First-principles data

| formula | symmetry | method | result |
|---|---|---|---|
| monoclinic Mg4SnTe4Se | Cm | PET-OMat-S (machine-learned potential) | cell volume 697.4 Å³; number of atoms in the cell 20 |
| tetragonal Hf2CN | P4/mmm | PET-OMAD-S (machine-learned potential) | volume of the unit cell 47.15 Å³; number of atoms in the cell 4 |
| hexagonal Eu2FeSb2 | P6_3mc | PBE+U | cell volume V 295.7 Å³; number of atoms in the cell 10 |
| triclinic Sr3V2O6 | P-1 | r2SCAN+U | cell volume V 291.5 Å³; number of atoms in the cell 22; volume per atom 13.25 Å³ |